First-principles data

Calculations on intermetallic U2NiHgSn2 (space group P-6m2) with GGA-PBEsol yield a cell volume of 123.4 Å³, a number of atoms in the cell of 6 and a volume per atom of 20.57 Å³. Calculations on scandium gallium aluminum oxide (ScGaAl2O6) (space group R3) with GGA-PBE yield a cell volume (hexagonal axes) of 296.2 Å³ and a number of atoms in the cell of 30. With r²SCAN, we obtain for intermetallic Ca3MgCu2 (space group P4/mmm) a cell volume (6 atoms) of 150.3 Å³. Calculations on rubidium yttrium telluride (RbYTe4) (space group P4/nbm) with r²SCAN+rVV10 yield a cell volume (12 atoms) of 420.6 Å³. Calculations on alpha-KYbW2O8 with vdW-DF3-opt2 yield a cell volume of 623.5 Å³ and a number of formula units Z of 4. Calculations on Ti3GeO8 (space group C2/m) with HSE yield a cell volume of 532.3 Å³, a number of formula units Z of 4 and a volume per atom of 11.09 Å³. With r²SCAN+U, we obtain for titanium ruthenium oxide (TiRuO4) (space group I4_1/a) a cell volume of 506.4 Å³, a number of atoms in the cell of 48 and a volume per atom of 10.55 Å³. With GGA-PBEsol, we obtain for intermetallic YNiCuZn (space group R3m) a cell volume (hexagonal axes) of 197.4 Å³, a number of atoms in the cell of 12 and a volume per atom of 16.45 Å³.